B5CuO10Tb in Ibam was studied in r²SCAN+U (remark: 4f levels left out), where its energy above hull (E_hull) equals 27 meV atom⁻¹, its ρ equals 4.30 g/cm³ and its total magnetic moment without the 4f contribution equals 1 μB per formula unit. Within r²SCAN+rVV10, AlCr6P in Pm-3 is found to have a formation energy per atom of -0.06 eV/atom. KLiF2 in P4/nmm was studied in r²SCAN shifted to the HSE06 gap, where its lowest photon energy with direct absorption coefficient α_dir ≥ 1 μm⁻¹ equals 9.16 eV, its calculated absorption onset energy minus bandgap equals 0.26 eV, its lowest photon energy with direct absorption coefficient α_dir ≥ 10 μm⁻¹ equals 9.73 eV, its α_direct at λ = 589 nm equals 0.00 per μm and its ideal PCE at 0.5 μm absorber thickness (direct transitions only) equals 0.0 %. A Lu atom occupying a Bi lattice site (Lu_Bi) (3-fold site) in laitakarite (Bi4Se3) in R-3m (1-in-16 replacement) was studied in PET-OMat-S+D3(BJ) (machine-learned potential), where its energy of substitution equals -0.82 eV. Ca5Zn6 in Cmmm was studied in DFT (r2SCAN), where its 3d-projected local density of states at the Fermi level per eV per calcium atom equals 0.81 and its 3d-projected local density of states at the Fermi level per eV per zinc atom equals 0.006. InSbSe in Cm was studied in r²SCAN + spin-orbit coupling, where its ni(600 K) equals 3.7e+14 per cm³ and its ni(900 K) equals 3.7e+16 per cm³. GaNb5Sb2 in I4/mcm was studied in DFT (r2SCAN), where its Sb NQCC (absolute value) equals 185 MHz and its highest ν_NQR(Sb) equals 54.2 MHz. Bi3Ga5O12 in Ia-3d was studied in hybrid DFT (HSE06), where its calculated min. direct gap equals 4.56 eV.